## Dy2NiAs2 in P63/mmc, electrons
HSE06 results
peak thermoelectric power factor per relaxation time at 300 K: 3.7 ×10¹⁰ W/(m K² s)
peak thermoelectric power factor per relaxation time at 600 K: 9.8 ×10¹⁰ W/(m K² s)
peak thermoelectric power factor per relaxation time at 900 K: 15 ×10¹⁰ W/(m K² s)

## ZnSnSbAs in Cc, electrons
r2SCAN + spin-orbit coupling results
remark: The undoped crystal's own electrons and holes change the coefficient by 10 μV/K or more up to 10¹⁸ per cm³ at 600 K and up to 10¹⁹ at 900 K, and the second set's often at heavier doping and lower temperature too. Those values hang on the gap, and on giving electrons and holes the same relaxation time. r2SCAN usually makes a gap too narrow. HSE06 gives these bands a gap of 0.45 eV
peak thermoelectric power factor per relaxation time at 300 K: 8.6 ×10¹⁰ W/(m K² s)
peak thermoelectric power factor per relaxation time at 600 K: 30 ×10¹⁰ W/(m K² s)
peak thermoelectric power factor per relaxation time at 900 K: 57 ×10¹⁰ W/(m K² s)

## Bi6MoO12 in R-3, holes
HSE06 + spin-orbit coupling results
maximum PF/τ at 300 K with a Seebeck coefficient of at least 100 μV/K in magnitude: 9.5 ×10¹⁰ W/(m K² s)

## Sr3MgSb2O9 in P-3m1, holes
r2SCAN + spin-orbit coupling results
peak thermoelectric power factor per relaxation time at 300 K: 30 ×10¹⁰ W/(m K² s)
peak thermoelectric power factor per relaxation time at 600 K: 54 ×10¹⁰ W/(m K² s)
peak thermoelectric power factor per relaxation time at 900 K: 67 ×10¹⁰ W/(m K² s)

## Sn3S4 in R-3m, holes
r2SCAN + spin-orbit coupling results
remark: The undoped crystal's own electrons and holes change the coefficient by 10 μV/K or more up to 10²¹ per cm³ at 300 K, up to 10²¹ at 600 K and up to 10²¹ at 900 K, and the second set's often at heavier doping and lower temperature too. Those values hang on the overlap, and on giving electrons and holes the same relaxation time. r2SCAN can close a real gap. HSE06 gives these bands no gap
peak thermoelectric power factor per relaxation time at 300 K: 2.9 ×10¹⁰ W/(m K² s)
peak thermoelectric power factor per relaxation time at 600 K: 2.4 ×10¹⁰ W/(m K² s)
peak thermoelectric power factor per relaxation time at 900 K: 5.4 ×10¹⁰ W/(m K² s)

## SrHfO3 in Imma, electrons
HSE06 + spin-orbit coupling results
peak thermoelectric power factor per relaxation time at 300 K: 5.1 ×10¹⁰ W/(m K² s)
peak thermoelectric power factor per relaxation time at 600 K: 22 ×10¹⁰ W/(m K² s)
peak thermoelectric power factor per relaxation time at 900 K: 47 ×10¹⁰ W/(m K² s)

## AgTeSe3 in C2/m, electrons
r2SCAN + spin-orbit coupling results
remark: The undoped crystal's own electrons and holes change the coefficient by 10 μV/K or more up to 10²⁰ per cm³ at 300 K, up to 10²⁰ at 600 K and up to 10²⁰ at 900 K, and the second set's often at heavier doping and lower temperature too. Those values hang on the overlap, and on giving electrons and holes the same relaxation time. r2SCAN can close a real gap. HSE06 gives these bands a gap of 0.16 eV
peak thermoelectric power factor per relaxation time at 300 K: 6.0 ×10¹⁰ W/(m K² s)
peak thermoelectric power factor per relaxation time at 600 K: 12 ×10¹⁰ W/(m K² s)
peak thermoelectric power factor per relaxation time at 900 K: 15 ×10¹⁰ W/(m K² s)

## Sr3MoO6 in C2/m, electrons
r2SCAN + spin-orbit coupling results
peak thermoelectric power factor per relaxation time at 300 K: 14 ×10¹⁰ W/(m K² s)
peak thermoelectric power factor per relaxation time at 600 K: 32 ×10¹⁰ W/(m K² s)
peak thermoelectric power factor per relaxation time at 900 K: 39 ×10¹⁰ W/(m K² s)